Simulation summary

Q: What does r²SCAN+rVV10, harmonic give for Fr2Ba2AsP (P4mm) (element: Ba)?
A: The band-edge frequency ratio f_upper/f_lower of the first phononic bandgap calculated with r2SCAN (1 if no gap exists) is 1.14, the vibrational zero-point energy at the r²SCAN level is 15.4 meV atom⁻¹, the DFT (r2SCAN) vibrational entropy at T = 298 K is 328.2 J/(mol K), the isochoric heat capacity at 298 K from r2SCAN harmonic lattice dynamics is 147.0 J/(mol K) and the average vibrational frequency of Ba (r2SCAN) is 79 cm-1.

Task: estimate the PBEsol, harmonic result for rhombohedral ZnCaB2 (R3m).
Answer: edge ratio ν_high/ν_low of the lowest-frequency vibrational band gap calculated with PBEsol (1 if no gap opens) 1.03, PBEsol zero-point energy 63.6 meV atom⁻¹, vibrational contribution to the entropy at T = 298 K from DFT-PBEsol 87.6 J/(mol K) and harmonic lattice specific heat at 298 K computed with the PBEsol functional 77.2 J/(mol K)

Task: estimate the PBEsol, quasi-harmonic to first order, at constant pressure, with the electrons' part, if any result for La4Ge3 (I-43d).
Answer: PBEsol specific heat at constant pressure at 300 K 174.3 J/(mol K)

Q: What does PBEsol, harmonic, at constant volume give for triclinic CoNiLi3O5 (P-1) (element: Li)?
A: The harmonic lattice specific heat at 298 K computed with the PBEsol functional is 181 J/(mol K).